AuPdVTa₅ in Pmm2, orthorhombic, (1+1) SL by PBEsol+DMFT -> coefficient of the T-linear term in the electronic heat capacity 46.536 mJ/(mol K²)
Al₂Ni₈P in Immm, orthorhombic, ε_[100] = +1.2%, uniaxial by PBEsol+DMFT -> coefficient of the T-linear term in the electronic heat capacity 20.80 mJ/(mol K²)
CuFe₃ in P6₃/mmc, hexagonal by PBEsol+DMFT -> coefficient of the T-linear term in the electronic heat capacity 153.00 mJ/(mol K²)
LaTi2Ir2 in Fmmm by PBEsol+DMFT -> coefficient of the T-linear term in the electronic heat capacity 13.990 mJ/(mol K²)
Ta4MoC4 in I4/m by PBEsol+DMFT -> coefficient of the T-linear term in the electronic heat capacity 6.102 mJ/(mol K²)
MnTaGe in P6̄2m, hexagonal by PBEsol+DMFT -> coefficient of the T-linear term in the electronic heat capacity 17.988 mJ/(mol K²)
Mo₂VSe₆ in P3̄1m, trigonal by PBEsol+DMFT -> coefficient of the T-linear term in the electronic heat capacity 8.991 mJ/(mol K²)
CoO2 in R-3m by PBEsol+DMFT -> coefficient of the T-linear term in the electronic heat capacity 20.277 mJ/(mol K²)
NiCu4Ag4 in I4/mmm by PBEsol+DMFT -> coefficient of the T-linear term in the electronic heat capacity 9.801 mJ/(mol K²)
NbZnGa in P4/nmm, (100) surface, 3.7 Å film by PBEsol+DMFT -> coefficient of the T-linear term in the electronic heat capacity 7.212 mJ/(mol K²)
La4RhZn3 in Pmm2 by PBEsol+DMFT -> coefficient of the T-linear term in the electronic heat capacity 16.896 mJ/(mol K²)
Hf4Pd in I4/mmm by PBEsol+DMFT -> coefficient of the T-linear term in the electronic heat capacity 11.615 mJ/(mol K²)
Ni₃Rh(0001) in P6₃/mmc, hexagonal, 8.2 Å slab by PBEsol+DMFT -> coefficient of the T-linear term in the electronic heat capacity 59.60 mJ/(mol K²)
ZnCo₂Sc₃ in P4/mmm, tetragonal by PBEsol+DMFT -> coefficient of the T-linear term in the electronic heat capacity 13.446 mJ/(mol K²)
WTiGe₂Si₂ in F222, orthorhombic by PBEsol+DMFT -> coefficient of the T-linear term in the electronic heat capacity 4.620 mJ/(mol K²)
AlCoFe₂Sc₂ in C2/m, monoclinic, biaxially strained by +1% in the (100) plane by PBEsol+DMFT -> coefficient of the T-linear term in the electronic heat capacity 81.54 mJ/(mol K²)
Co₄Fe₃ in R3, rhombohedral by PBEsol+DMFT -> coefficient of the T-linear term in the electronic heat capacity 111.09 mJ/(mol K²)
CoYSm in Immm, orthorhombic by PBEsol+DMFT -> coefficient of the T-linear term in the electronic heat capacity 10.017 mJ/(mol K²)
ZnFeMnMo in F4̄3m, cubic by PBEsol+DMFT -> coefficient of the T-linear term in the electronic heat capacity 31.716 mJ/(mol K²)
titanium monoxide (TiO) in Fm3̄m, cubic by PBEsol+DMFT -> coefficient of the T-linear term in the electronic heat capacity 4.420 mJ/(mol K²)
Hf9Ta2NbO3 in P-3m1, -2.25% uniaxial strain along [0001], other dimensions held by PBEsol+DMFT -> coefficient of the T-linear term in the electronic heat capacity 20.76 mJ/(mol K²)
Ni₃Ge in I4/mmm, tetragonal by PBEsol+DMFT -> coefficient of the T-linear term in the electronic heat capacity 7.088 mJ/(mol K²)
NiSeO in P2₁3, cubic by PBEsol+DMFT -> coefficient of the T-linear term in the electronic heat capacity 9.543 mJ/(mol K²)
Ti₂S in P6₃/mmc, hexagonal by PBEsol+DMFT -> coefficient of the T-linear term in the electronic heat capacity 5.487 mJ/(mol K²)
HfNbAg in P4/nmm, (100) surface, 5.1 Å film by PBEsol+DMFT -> coefficient of the T-linear term in the electronic heat capacity 8.901 mJ/(mol K²)
Co₂Ca₂N₃ in C2/m, monoclinic, under 10 GPa by PBEsol+DMFT -> coefficient of the T-linear term in the electronic heat capacity 17.955 mJ/(mol K²)
GaNi₂Pd in P4/mmm, tetragonal, in the unit cell of PdNi₂Al by PBEsol+DMFT -> coefficient of the T-linear term in the electronic heat capacity 24.952 mJ/(mol K²)
GaRhLi₂ in F4̄3m, cubic, biaxially strained by -1.2% in the (001) plane by PBEsol+DMFT -> coefficient of the T-linear term in the electronic heat capacity 3.132 mJ/(mol K²)
NiSi₂P₃ in Imm2, orthorhombic, ε_[001] = -1.5%, uniaxial by PBEsol+DMFT -> coefficient of the T-linear term in the electronic heat capacity 4.212 mJ/(mol K²)
AlMn₃Ta₂ in P4/mmm, tetragonal, -3.6% equibiaxial strain in (110), other strain components zero by PBEsol+DMFT -> coefficient of the T-linear term in the electronic heat capacity 24.540 mJ/(mol K²)
La5Nb2O12 in C2/m by PBEsol+DMFT -> coefficient of the T-linear term in the electronic heat capacity 6.71 mJ/(mol K²)
WTaNb2C2 in P3m1 by PBEsol+DMFT -> coefficient of the T-linear term in the electronic heat capacity 5.862 mJ/(mol K²)